Computed values

Formula; Space group; Method; Bulk modulus −V(∂P/∂V) [GPa]
tetragonal TiNbZn₂; P4/mmm; DFT (r2SCAN); 132